{"formula": "Mg0.3125Hg0.6875S/Mg0.625Hg0.375S interface, (001) orientation, at the in-plane lattice constant of MgS0.3125Se0.6875", "xc": "HSE06 + SOC", "electron barrier from the first layer into the second [eV]": 0.645, "hole barrier from the first layer into the second [eV]": 0.336, "computed first layer's gap [eV]": 1.33, "computed second layer's gap [eV]": 2.31}
{"formula": "CrMoF6", "sg": "R-3", "xc": "r2SCAN+U", "bulk over shear modulus": 1.06, "longitudinal sound speed [km/s]": 4.16, "transverse sound speed [km/s]": 2.69, "mean sound speed [km/s]": 2.96, "Debye temperature [K]": 376, "minimum lattice thermal conductivity [W/(m K)]": 0.97}
{"formula": "In2AlAs3", "sg": "Cm", "xc": "HSE", "density of states within about 0.2 eV of the Fermi level [states/eV per atom]": 0.294}
{"formula": "BiC3N3H6S6", "sg": "P-1, triclinic", "xc": "r2SCAN+rVV10", "distance to the next valence band [eV]": 0.00}
{"formula": "Si27As4", "sg": "I-43m, cubic", "xc": "r²SCAN", "density [g/cm³]": 2.76, "energy above competing phases [meV/atom]": 21, "cohesive energy [eV/atom]": 4.45}
{"formula": "Cs2Mo3O9(SeO3)", "sg": "P63", "case": "at 600 K", "xc": "r²SCAN", "median speed (heat carriers along the best direction) [km/s]": 1.4, "median lifetime (heat carriers along the best direction) [ps]": 0.98}
{"formula": "Sr4Ga3Si", "sg": "Pmm2, orthorhombic", "xc": "r²SCAN", "shear modulus [GPa]": 22.1, "Young's modulus [GPa]": 54.7, "Poisson ratio": 0.24, "density [g/cm³]": 4.02, "hydrostatic bulk modulus [GPa]": 34.6, "universal anisotropy index": 0.68}
{"formula": "ZrAl3-type MgPd3", "xc": "r²SCAN", "plasma energy [eV]": 4.3, "root mean square Fermi speed [×10⁶ m/s]": 0.31, "states of both spins at Fermi level [per eV per atom]": 1.09, "electron phonon coupling lambda": 0.36, "transport electron phonon coupling": 0.35, "phonon energy below which half of the transport coupling lies [meV]": 14}
{"formula": "Ca8ZnGa2", "sg": "C2/m, monoclinic", "xc": "r²SCAN", "states at the Fermi level [per eV per atom]": 0.36}
{"formula": "Li2PbSiSe2S2", "sg": "C2", "xc": "r2SCAN shifted to the HSE06 gap", "refractive index at 589 nm (nearly perpendicular to the ab plane)": 2.76, "refractive index at 589 nm (along b)": 2.84, "refractive index at 589 nm (at 6° from a)": 2.95}
{"formula": "HgCdTe2", "sg": "P-4m2", "case": "interstitial H", "xc": "HSE", "transition level above valence band (+1/0) [eV]": 0.72, "transition level below conduction band (+1/0) [eV]": 0.00}
{"formula": "monoclinic aluminum niobate", "case": "H_i center", "xc": "DD-RSH-CAM", "transition level above valence band (+1/0) [eV]": 4.78, "transition level below conduction band (+1/0) [eV]": 1.45, "transition level above valence band (0/-1) [eV]": 5.79, "transition level below conduction band (0/-1) [eV]": 0.44}
{"formula": "CaVSb3", "sg": "Pbcm, orthorhombic", "xc": "r2SCAN+rVV10", "net moment [μB/atom]": 0.00}
{"formula": "MnGaAlTe3Se", "sg": "P1, triclinic", "xc": "r2SCAN+rVV10", "volume [Å³/atom]": 29.6}
{"formula": "Ba2Fe3O8", "sg": "P-1, triclinic", "xc": "r2SCAN+U", "electrons per atom (filled shells, Ba 5p)": 5.9, "band centre from the valence band top (filled shells, Ba 5p) [eV]": -10.60, "electrons per atom (filled shells, Fe 3d)": 5.7, "band centre from the valence band top (filled shells, Fe 3d) [eV]": -5.24, "electrons per atom (filled shells, O 2p)": 5.1, "band centre from the valence band top (filled shells, O 2p) [eV]": -2.42}
{"formula": "Fm-3m TiC(100) on I-42m Ag2BaGeS4(001)", "xc": "r2SCAN+rVV10", "shortest distance across [Å]": 2.29, "interface dipole [eV]": -0.19}
{"formula": "SnHgSe2", "sg": "R3m, rhombohedral", "case": "atomically thin sheet, 2 layers", "xc": "r2SCAN+D3(BJ)", "cleavage energy [J/m2]": 0.38}
{"formula": "SrPtO3", "sg": "Cmcm, orthorhombic", "case": "hole-type charge carriers", "xc": "r2SCAN + SOC", "remark": "The undoped crystal's own electrons and holes change the coefficient by 10 μV/K or more up to 10¹⁸ per cm³ at 900 K, and the second set's often at heavier doping and lower temperature too. Those values hang on the gap, and on giving electrons and holes the same relaxation time. r2SCAN usually makes a gap too narrow. HSE06 gives these bands a gap of 2.86 eV", "Seebeck coefficient at 900 K (doping 1e+18 per cm³) [μV/K]": 741, "Seebeck coefficient at 900 K (doping 1e+19 per cm³) [μV/K]": 642, "Seebeck coefficient at 900 K (doping 1e+20 per cm³) [μV/K]": 444, "Seebeck coefficient at 900 K (doping 1e+21 per cm³) [μV/K]": 244}
{"formula": "Ag2Te3", "sg": "R-3m", "xc": "r2SCAN+rVV10", "states at Fermi level with spin-orbit coupling [per eV per atom]": 0.57}
{"formula": "LaAtBr2", "sg": "P2_1/m, monoclinic", "xc": "HSE", "computed least direct gap [eV]": 3.45, "computed band gap with spin-orbit coupling [eV]": 2.73, "computed least direct gap with spin-orbit coupling [eV]": 2.73}
{"formula": "Sc(HPO4)(H2PO4)·H2O", "sg": "P2_1/c, monoclinic", "xc": "r²SCAN", "distance to the next valence band [eV]": 0.00}
{"formula": "HoNiO3", "sg": "Pnma", "xc": "r2SCAN+U", "field gradient Vzz (Ni) [×10²¹ V/m²]": -0.97, "field gradient's asymmetry (Ni)": 0.48, "quadrupole coupling size (Ni) [MHz]": 3.80, "highest NQR line (Ni) [MHz]": 1.97}
{"formula": "GaGeBi", "sg": "R-3m, rhombohedral", "xc": "GGA-PBEsol", "lowest optical phonon at the zone centre (negative if imaginary) [cm⁻¹]": 27.03}
{"formula": "ordered Ga0.25Al0.75As", "sg": "I-42m, tetragonal", "case": "temperature: 300", "xc": "r²SCAN", "lattice thermal conductivity in its best direction at 300 K by the Boltzmann equation in r2SCAN [W/(m K)]": 47.69, "mean lattice thermal conductivity with one isotope of each element at 300 K by the Boltzmann equation in r2SCAN [W/(m K)]": 47.84, "share of the heat-carrying phonons' scattering that is by four-phonon collisions at 300 K by the Boltzmann equation in r2SCAN [%]": 10.4, "free path beyond which half of the heat is carried at 300 K by the Boltzmann equation in r2SCAN [nm]": 358.9, "lattice thermal conductivity along a at 300 K by the Boltzmann equation in r2SCAN [W/(m K)]": 47.69, "lattice thermal conductivity along b at 300 K by the Boltzmann equation in r2SCAN [W/(m K)]": 47.69}
{"formula": "Ba3Al4O9", "sg": "P-1, triclinic", "case": "V_Al center, site 2i at 0.41 0.18 0.81", "xc": "r2SCAN with HSE06 band edges", "remark": "further charges may be stable", "transition level above valence band (-1/-2) [eV]": 2.40, "transition level below conduction band (-1/-2) [eV]": 3.02, "transition level above valence band (-2/-3) [eV]": 2.46, "transition level below conduction band (-2/-3) [eV]": 2.96}
{"formula": "α-bismuth telluride", "xc": "HSE06 + SOC", "hole mass in the heaviest direction [m_e]": 0.34, "hole density of states mass [m_e]": 0.62, "effective density of valence states at 300 K [per cm³]": 1.2e+19, "expt.": "hole mass 0.2 m_e (300 K)"}
{"formula": "CsRb2KCl4", "sg": "P2/m", "xc": "r2SCAN+rVV10", "computed least direct gap [eV]": 5.43}
{"formula": "La3Pt2Au4", "sg": "C2/m, monoclinic", "xc": "r²SCAN", "colour CIELAB (L*)": 69, "colour CIELAB (a*)": 5, "colour CIELAB (b*)": -4, "colour CIELAB (C*)": 6}
{"formula": "La2YAu", "sg": "Imm2", "xc": "r²SCAN", "mean Bader charge (La) [e]": 0.65, "mean Bader charge (Y) [e]": 0.77, "mean Bader charge (Au) [e]": -2.06}
{"formula": "Zr3Nb2Ga3C", "sg": "P6_3/mcm, hexagonal", "case": "(11-20)-oriented surface", "xc": "r²SCAN", "work function [eV]": 4.37}
{"formula": "LaSnOTe2", "sg": "P4/nmm, tetragonal", "xc": "r2SCAN+rVV10", "mean Bader charge (La) [e]": 2.01, "mean Bader charge (Sn) [e]": 0.73, "mean Bader charge (O) [e]": -1.35, "mean Bader charge (Te) [e]": -0.70}
{"formula": "ordered Sr0.5Ca0.5I2", "sg": "P2/m, monoclinic", "xc": "r2SCAN+rVV10", "electron mass (at 4° from the normal to the ab plane) [m_e]": 0.49, "electron mass (along b) [m_e]": 0.66, "electron mass (at 4° from a) [m_e]": 1.9}